DFT results

| Compound | Space group | Theory | Tuned share of exact exchange at short range [%] | Spread of the Wannier function that it's tuned on [Å²] |
|---|---|---|---|---|
| LuZn3N3 | P6_3/mmc, No. 194 | an optimally tuned hybrid (PBE-based) | 16.8 | 1.94 |
| BaY2PdO5 | P4/mbm, No. 127 | an optimally tuned hybrid (PBE-based) | 24.5 | 1.52 |